Calculated properties

r²SCAN predicts that Ag6Mo10O33 in P-1, no. 2 has a unit cell volume (Z = 1) of 652.2 Å³. mBEEF predicts that Zr2InC in R3m, no. 160 has a unit cell volume (hexagonal axes, Z = 3) of 218.4 Å³ and a volume per atom of 18.20 Å³. r2SCAN+rVV10 predicts that C10H7ClN4 in P-1, no. 2 has a volume of the conventional unit cell of 463.3 Å³ and a number of atoms in the cell of 44. GGA-PBEsol predicts that ZrCuSi2 in P4/nmm, no. 129 has a unit cell volume of 120.9 Å³ and a number of atoms in the cell of 8.